With r2SCAN+rVV10, we obtain for SiS (space group Cmc21, No. 36) a constant-volume heat capacity at 50 K of 9.6 J/(mol K), a constant-volume heat capacity at 100 K of 19.8 J/(mol K), a constant-volume heat capacity at 200 K of 33.2 J/(mol K), a constant-volume heat capacity at 298 K of 40.4 J/(mol K), a constant-volume heat capacity at 600 K of 47.0 J/(mol K) and a constant-volume heat capacity at 1000 K of 48.8 J/(mol K).

Calculations on RuBe2 (space group P63/mmc, No. 194) with r²SCAN yield a constant-volume heat capacity at 50 K of 5.7 J/(mol K), a constant-volume heat capacity at 100 K of 18.6 J/(mol K), a constant-volume heat capacity at 200 K of 40.5 J/(mol K), a constant-volume heat capacity at 298 K of 54.0 J/(mol K), a constant-volume heat capacity at 600 K of 68.4 J/(mol K) and a constant-volume heat capacity at 1000 K of 72.3 J/(mol K).

With r²SCAN, we obtain for PbTeF6 (space group P21/c, No. 14) a constant-volume heat capacity at 50 K of 57.6 J/(mol K), a constant-volume heat capacity at 100 K of 104.8 J/(mol K), a constant-volume heat capacity at 200 K of 154.4 J/(mol K), a constant-volume heat capacity at 298 K of 174.4 J/(mol K), a constant-volume heat capacity at 600 K of 192.8 J/(mol K) and a constant-volume heat capacity at 1000 K of 196.8 J/(mol K).

Calculations on Bi2(SeO3)2(SeO4) (space group C2/c) with r²SCAN yield a constant-volume heat capacity at 50 K of 81 J/(mol K), a constant-volume heat capacity at 100 K of 154 J/(mol K), a constant-volume heat capacity at 200 K of 240 J/(mol K), a constant-volume heat capacity at 298 K of 288 J/(mol K), a constant-volume heat capacity at 600 K of 345 J/(mol K) and a constant-volume heat capacity at 1000 K of 363 J/(mol K).

With r²SCAN, we obtain for Gd3CCl3 (space group I4132, No. 214) a constant-volume heat capacity at 50 K of 49.7 J/(mol K), a constant-volume heat capacity at 100 K of 107.1 J/(mol K), a constant-volume heat capacity at 200 K of 149.1 J/(mol K), a constant-volume heat capacity at 298 K of 162.4 J/(mol K), a constant-volume heat capacity at 600 K of 171.5 J/(mol K) and a constant-volume heat capacity at 1000 K of 173.6 J/(mol K).

With r2SCAN+rVV10, we obtain for PbBrCl (space group Pnma, No. 62) a constant-volume heat capacity at 50 K of 41.4 J/(mol K), a constant-volume heat capacity at 100 K of 61.5 J/(mol K), a constant-volume heat capacity at 200 K of 70.8 J/(mol K), a constant-volume heat capacity at 298 K of 72.9 J/(mol K), a constant-volume heat capacity at 600 K of 74.4 J/(mol K) and a constant-volume heat capacity at 1000 K of 74.7 J/(mol K).

With r2SCAN+rVV10, we obtain for Cs2CaThTe4 (space group P2/m) a constant-volume heat capacity at 50 K of 121.6 J/(mol K), a constant-volume heat capacity at 100 K of 171.2 J/(mol K), a constant-volume heat capacity at 200 K of 191.2 J/(mol K), a constant-volume heat capacity at 298 K of 196.0 J/(mol K), a constant-volume heat capacity at 600 K of 198.4 J/(mol K) and a constant-volume heat capacity at 1000 K of 199.2 J/(mol K).

With r²SCAN, we obtain for Cu4ZnFeGe2S8 (space group Amm2, No. 38) a constant-volume heat capacity at 50 K of 98 J/(mol K), a constant-volume heat capacity at 100 K of 206 J/(mol K), a constant-volume heat capacity at 200 K of 320 J/(mol K), a constant-volume heat capacity at 298 K of 360 J/(mol K), a constant-volume heat capacity at 600 K of 389 J/(mol K) and a constant-volume heat capacity at 1000 K of 395 J/(mol K).

With r²SCAN, we obtain for Zr9Ni2P4 (space group P4/mbm) a constant-volume heat capacity at 50 K of 74 J/(mol K), a constant-volume heat capacity at 100 K of 207 J/(mol K), a constant-volume heat capacity at 200 K of 314 J/(mol K), a constant-volume heat capacity at 298 K of 344 J/(mol K), a constant-volume heat capacity at 600 K of 366 J/(mol K) and a constant-volume heat capacity at 1000 K of 372 J/(mol K).

Calculations on Mn2RuSi (space group F-43m, No. 216) with r²SCAN yield a constant-volume heat capacity at 50 K of 16.8 J/(mol K), a constant-volume heat capacity at 100 K of 49.6 J/(mol K), a constant-volume heat capacity at 200 K of 80.8 J/(mol K), a constant-volume heat capacity at 298 K of 90.4 J/(mol K), a constant-volume heat capacity at 600 K of 97.2 J/(mol K) and a constant-volume heat capacity at 1000 K of 98.8 J/(mol K).

With r²SCAN, we obtain for MgSiAsP (space group I212121, No. 24) a constant-volume heat capacity at 50 K of 17.2 J/(mol K), a constant-volume heat capacity at 100 K of 42.0 J/(mol K), a constant-volume heat capacity at 200 K of 73.2 J/(mol K), a constant-volume heat capacity at 298 K of 85.6 J/(mol K), a constant-volume heat capacity at 600 K of 96.0 J/(mol K) and a constant-volume heat capacity at 1000 K of 98.4 J/(mol K).

With r²SCAN, we obtain for Tb2OSeF2 (space group P63/m, No. 176) a constant-volume heat capacity at 50 K of 30.0 J/(mol K), a constant-volume heat capacity at 100 K of 72.0 J/(mol K), a constant-volume heat capacity at 200 K of 115.2 J/(mol K), a constant-volume heat capacity at 298 K of 131.4 J/(mol K), a constant-volume heat capacity at 600 K of 144.6 J/(mol K) and a constant-volume heat capacity at 1000 K of 147.6 J/(mol K).